Calculated properties

Calculations on CdSb2 (I4122) (600 K) with r²SCAN+rVV10 yield a Λ_median of heat-carrying phonons of 18 nm, a median phonon group velocity (heat-carrying modes) of 1.5 km s⁻¹ and a median lifetime of heat-carrying phonons of 9.7 ps.
With r²SCAN+SOC, we obtain for RhPS4 (P-1) (remark: The undoped crystal's own electrons and holes change the coefficient by 10 μV/K or more up to 10¹⁸ per cm³ at 900 K, and the second set's often at heavier doping and lower temperature too. Those values hang on the gap, and on giving electrons and holes the same relaxation time. r2SCAN usually makes a gap too narrow. HSE06 gives these bands a gap of 2.11 eV) an intrinsic conductivity normalised by the scattering time τ along the axis of highest σ at 900 K of 0.0076 ×10¹⁸ per Ω m s, an undoped electrical conductivity over relaxation time along the second principal axis at 900 K of 0.0030 ×10¹⁸ per Ω m s and an undoped conductivity-to-relaxation-time ratio in the third most conductive principal direction at 900 K of 0.0014 ×10¹⁸ per Ω m s.
With r2SCAN, we obtain for HfTiNbPt (P4mm) a width of the energy range where the principal components of Re ε differ in sign of 0.00 eV and an avg. Im ε_inter for λ from 800 to 2500 nm of 48.
Calculations on In4La6Pt13 (Im-3m) with r2SCAN yield a R(450 nm) of 47 %, a R(550 nm) of 48 %, a R(633 nm) of 54 % and a R(650 nm) of 54 %.
Calculations on Ru3Sn2Ta2 (R3m) with r2SCAN yield a mean onsite force constant of the tantalum atoms of 207 N/m, a mean onsite force constant of the ruthenium atoms of 236 N/m and a mean onsite force constant of the tin atoms of 206 N/m.
With r2SCAN, we obtain for AlCuHfS4 (Imma) a mean onsite force constant of the copper atoms of 64 N/m, a mean onsite force constant of the aluminum atoms of 114 N/m, a mean onsite force constant of the hafnium atoms of 177 N/m and a mean onsite force constant of the sulfur atoms of 148 N/m.
With HSE06+D3, we obtain for Bi4GaIn6S18Tl (Pm) a net magnetic moment μ of 0.00 μ_B/atom.
With r²SCAN+rVV10 and r²SCAN, we obtain for ErS2Tl (R-3m) a position of the strongest Raman peak of 283 1/cm and an average high-frequency dielectric constant ε∞ of 6.69.
Calculations on CoY3Zn (P-1) with r2SCAN yield a PDOS(EF) of yttrium 4d orbitals per eV per atom of Y of 0.77, a PDOS(EF) of cobalt 3d orbitals per eV per atom of Co of 0.51 and a PDOS(EF) of zinc 3d orbitals per eV per atom of Zn of 0.011.
Calculations on Pt3Ru2V5 (Cmmm) with r2SCAN yield an enthalpy of formation of -0.47 eV/atom.
Calculations on GaO4V2 (I41/amd) with r²SCAN+U yield an ε1 at 633 nm of 4.2 and an imaginary part of the dielectric constant at a wavelength of 633 nm of 0.05.
Calculations on NaLi2AgI4 (I-42m) with r2SCAN yield a wavenumber of the lowest-lying optical phonon at the Brillouin zone centre (negative if imaginary) of 35.29 1/cm, a mean high-frequency relative permittivity of 3.191, an isotropically averaged refractive index n(λ → ∞) of 1.786 and a birefringence (ne − no) of 0.025.
Calculations on ordered CsTa0.4Nb0.6O2F2 (Cm) with r2SCAN yield an electronic dielectric constant of 3.23, a lowest zone-center optical phonon frequency of 25 1/cm, a frequency of the highest optical mode at the Γ point (LO–TO splitting included) of 949 1/cm and an average frequency of the IR-active modes of 84 1/cm.
With r²SCAN with HSE06 band edges, we obtain for Li on Mg's site in Ag2MgGeS4 (I-4) (in the growth that favours it most) (remark: further charges may be stable) a defect formation energy E^f for a mid-gap Fermi level of -0.01 eV.
Calculations on FrHBr2 (C2/c) with r²SCAN+rVV10 shifted to the HSE06 gap yield a long-wavelength index of refraction of 1.65, an electronic dielectric constant of 2.72, a real refractive index (589 nm) of 1.68, a long-wavelength birefringence of 0.128, a 589 nm birefringence of 0.141 and an Abbe coefficient of 34.
With r²SCAN+rVV10 with HSE06 band edges, we obtain for a tetragonal ScPO4 (110)/cubic Ge (100) heterostructure a valence band offset ΔEv (positive if lower in Ge) of -5.00 eV and a conduction band offset ΔEc (positive if lower in Ge) of 1.04 eV.
With HSE06, we obtain for Ba2O5Y2 (P4/mmm) an enthalpy of formation of -3.19 eV/atom.
With r²SCAN+rVV10, we obtain for C15 Bi2K a position of the strongest Raman peak of 99 1/cm.
Calculations on Ba3Mg2Cu2P4 (P-3m1) with HSE06 yield a wavenumber of the lowest-lying optical phonon at the Brillouin zone centre (negative if imaginary) of 52.23 1/cm.
With PBEsol, we obtain for EuMn2Sb2 (P-3m1) (remark: not the ground state; without LO-TO splitting) a highest phonon wavenumber at q = 0 (without LO–TO splitting) of 245 1/cm.
With r²SCAN with HSE06 band edges, we obtain for the IrSi3/a-Al2O3 interface (remark: a learned potential made the glass; doubtful) a p-type Schottky barrier of 4.24 eV.
Calculations on Co3Cr (Pm-3m) with r2SCAN yield a density of 8.155 g cm⁻³, an average nearest-neighbor distance of 2.544 Å, a unit cell dimension a of 3.598 Å and an average distance from the Co site to its 12 nearest neighbors of 2.544 Å.
With r2SCAN, we obtain for Ca4MgTe5 (Immm) (-1% biaxial strain parallel to (001)) a unit cell dimension a of 4.396 Å, a b of 6.265 Å, a length of lattice vector c of 22.40 Å, a density of 4.428 g cm⁻³, an average nearest-neighbor distance of 3.096 Å and a shortest Mg–X distance (X in the first shell) of 3.020 Å.
Calculations on MgSnZr2 (I4/mmm) with r2SCAN yield a Vzz(Mg) of -2.73 ×10²¹ V/m², a ηQ(Mg) of 0.00, an absolute value of the nuclear quadrupole coupling constant of magnesium of 13.1 MHz, a frequency of the uppermost Mg NQR line of 3.94 MHz, a Vzz(Zr) of 4.63 ×10²¹ V/m² and a ηQ(Zr) of 0.00.